First-principles data

BaFe3As3 in P21/m was studied in r²SCAN, where its volume equals 21 A^3/atom. Within r2SCAN+rVV10, cubic Ir(111) grown on tetragonal AgAlSe₂(101) (remark: this method failed a lab check: work of separation) is found to have a work of separation (WoS) of 1.56 J/m2. Co₃Ni in P6̄m2 was studied in PBEsol+DMFT, where its calculated bandgap equals 0.0 eV. When unstrained Nb2O5 (B, C2/c) is measured, the refractive index is 2.64 (at 632.8 nm). Nb₂O₅ in C2/m (uniaxial strain ε = +1% along [001]) was studied in PBEsol, where its lowest optical phonon frequency at Γ (imaginary shown as negative) equals 88.19 cm-1, its average high-frequency dielectric constant equals 4.244 and its static refractive index n(0) averaged over directions equals 2.060.